Pt3NiTe8 [R-3m, #166]
functional: r2SCAN+rVV10
average DOS within approximately ±0.4 eV of the Fermi level: 0.360 states/eV per atom

Pb4MgS5 [I4, #79]
functional: PBEsol
average volume per atom: 24.3 Å³ per atom

Mg3SeS2 [Cc, #9]
functional: G0W0@r2SCAN
G0W0 onset of fast impact ionisation for electrons: 9 eV
theoretical G₀W₀ QP energy gap taken as input to the ionization rates: 5.07 eV
onset energy of fast impact ionization for holes (G0W0): 11.1 eV
G0W0 electron lifetime at 15 eV above the CBM: 0.67 fs

Rb5SiAs3 [Pnma]
functional: r2SCAN+rVV10
n(Rb 4p) per atom summed over filled states: 6.0
centroid of the occupied Rb 4p PDOS (E_VBM = 0): -12.30 eV
n(Si 3p) per atom summed over filled states: 2.6
n(As 4s) per atom summed over filled states: 1.7
centroid of the occupied As 4s PDOS (E_VBM = 0): -9.61 eV
n(As 4p) per atom summed over filled states: 4.4

TmAsS [Pnma]
functional: r2SCAN
n(Tm 5d) per atom summed over filled states: 2.0
n(As 4s) per atom summed over filled states: 1.6
EF-referenced center of mass of the occupied As 4s partial DOS: -10.94 eV
n(As 4p) per atom summed over filled states: 3.4
n(S 3p) per atom summed over filled states: 4.7
EF-referenced center of mass of the occupied S 3p partial DOS: -3.40 eV

Rb2Cd3SnP4 [Cm, #8], tin-119 Mössbauer spectra
functional: r2SCAN+rVV10
isomeric shift of Sn referred to CaSnO3 or SnO2: 1.69 mm/s
ΔEQ(Sn): 0.66 mm/s
Sn-site Vzz: -7.24 ×10²¹ V/m²
(Vxx − Vyy)/Vzz at the Sn site: 0.76

Cs2HgZnP2 [C2/m]
functional: HSE06
formation energy: -0.35 eV/atom

ThFe2B2 [Cmmm, #65]
functional: r2SCAN
net magnetization: 0.00 μB/atom

Sc4CoIn3 [P4/mmm]
functional: r2SCAN + SOC
orbital contribution to the Co magnetic moment with spins oriented along the c axis: 0.046 Bohr magnetons
orbital moment of Co for a-axis magnetisation: 0.054 Bohr magnetons

HfScGa4 [Pmmm, #47], (1,1) superlattice
functional: PBEsol
average DOS within approximately ±0.4 eV of the Fermi level: 0.314 states/eV per atom

CsK2RhO4 [I-42m, #121]
functional: r2SCAN shifted to the HSE06 gap
ordinary-ray index of refraction at a wavelength of 589 nm: 2.03
n (E ∥ c, λ = 589 nm): 1.87

Ca2Si5N8 [Cc, #9]
functional: r2SCAN+rVV10
D_calc: 3.08 g/cm³
energy relative to competing phases: -32 meV/atom
E_coh per atom: 5.92 eV/atom

Cs2NiPuO6 [P-3m1, #164]
functional: r2SCAN+U
energy above the convex hull: 179 meV/atom
D_calc: 5.70 g/cm³

Cu3AsS4 [P-43m, #215], bismuth replacing arsenic, 1 in every 4 substituted
functional: HSE06
average DOS within approximately ±0.4 eV of the Fermi level: 0.239 states/eV per atom

2H-stannic sulfide [P-3m1, #164], hole carriers
functional: r2SCAN + SOC
thermopower S with 1e+18 carriers/cm³ at 900 K: 843 μV K⁻¹
thermopower S with 1e+19 carriers/cm³ at 900 K: 645 μV K⁻¹
thermopower S with 1e+20 carriers/cm³ at 900 K: 448 μV K⁻¹
thermopower S with 1e+21 carriers/cm³ at 900 K: 259 μV K⁻¹

wurtz-stannite AgCd2GaS4 (110) covered by cubic gallium nitride (111)A
functional: r2SCAN+rVV10
work of interfacial separation: 1.69 J/m2
shortest interatomic distance across the interface: 2.22 Å
interface dipole potential step ΔV: -1.17 eV

MoSi4C5 [P3m1, #156]
functional: GFN1-xTB (tight binding)
average DOS within approximately ±0.2 eV of the Fermi level: 0.312 states/eV per atom

Li3AlMo2O6(AsO4)2 [P-1, #2]
functional: r2SCAN
high-frequency edge of the phonon DOS: 1001 cm⁻¹
highest long-wavelength LO phonon frequency ωLO: 1000 cm⁻¹
first moment of the normalized phonon density of states: 415 cm⁻¹
Debye temperature from the mean phonon frequency: 795 K
largest gap in the phonon spectrum: 97 cm⁻¹
zero-point energy: 77.1 meV/atom

cubic strontium sulfide (100)/orthorhombic yttrium fluoride (010)
functional: r2SCAN+rVV10 with HSE06 band edges
Ev(SrS) - Ev(YF3): 5.52 eV
Ec(SrS) - Ec(YF3): -1.38 eV

AgBiO2 [C2/c, #15]
functional: r2SCANh
net magnetization: 0.00 μB/atom

zinc blende gallium mononitride
functional: RPBE
theoretical VBM–CBM gap: 1.44 eV
lab value: band gap 3.3 eV (cubic)

amorphous Fe56B35P9
functional: r2SCAN
remark: a learned potential made the glass
material density: 6.55 g/cm³

Nb3Rh [Pm-3n, #223], +0.5% [110] uniaxial strain
functional: PET-OMat-S (machine-learned potential)
frequency of the lowest Γ-point optical mode (negative values denote imaginary frequencies): 116.5 cm⁻¹

SrCaZn4Bi4 [C2/m]
functional: optB86b-vdW
remark: doubtful: it includes the strain energy of another functional's geometry
formation energy: -0.30 eV/atom

MnCr2Se4 [C2/m, #12], at a temperature of 300 K
functional: r2SCAN
third- to second-order force ratio F3/F2 in percent at classical thermal displacements: 18
Γ_4ph as a percentage of Γ_total for heat-carrying phonons: 7
percentage contribution of tunneling to thermal conductivity: 3

Cd3PI3 [Pm, #6]
functional: r2SCANh
theoretical minimum direct band gap: 2.35 eV
theoretical band gap with SOC: 2.29 eV
D_calc: 4.86 g/cm³
energy relative to competing phases: -7 meV/atom

Sr2GdCu2NbO8 [I4/mcm]
functional: r2SCAN+U
energy above the convex hull: 5 meV/atom
D_calc: 6.49 g/cm³

Sr2ZnInN [P21/m, #11]
functional: r2SCAN+rVV10
density of states at the Fermi energy: 0.33 per eV per atom

F-43m GaP(110) on F-43m BeS(110)
functional: r2SCAN+rVV10
work of interfacial separation: 0.30 J/m2
shortest interatomic distance across the interface: 2.19 Å
interface dipole potential step ΔV: 0.17 eV

CoBiS [Pmn21, #31]
functional: PET-OMat-S (machine-learned potential)
remark: without LO-TO splitting
maximum zone-center phonon frequency (no LO-TO splitting): 318 cm⁻¹

Zr2I5Br [Amm2]
functional: HSE12s
theoretical VBM–CBM gap: 0.63 eV

Co2P (dicobalt phosphide) [Pm, #6]
functional: r2SCAN
Co-3d N(EF) per eV per Co atom: 0.21
P-3p N(EF) per eV per P atom: 0.042